First-principles data

rhombohedral Cd5Zn2S4Se3 (R3m) was studied in HSE12, where its theoretical largest eigenvalue gap in the neighborhood of the Fermi level equals 1.861 eV and its theoretical HOMO-LUMO gap equals 1.861 eV.

Within HSE, a Co substitutional on W (site 1 of 2) in monoclinic WO3 (P21/c) (1 in 8) is found to have a theoretical largest eigenvalue gap in the neighborhood of the Fermi level of 2.230 eV, a theoretical HOMO-LUMO gap of 2.230 eV, a net spin magnetization integrated over the cell of 3 Bohr magnetons and a maximum local spin moment of 0.684 Bohr magnetons. In the lab, undoped WO3 (P21/c) shows a band gap of 2.8 eV (approximate).